Simulation summary

- monoclinic Be2Ge2AsP3 (C2, No. 5): r2SCAN specific heat capacity at 300 K 0.488 J/(g K)
- tetragonal manganese gallium selenide (MnGa2Se4) (I-4, No. 82): r2SCAN specific heat capacity at 300 K 0.325 J/(g K)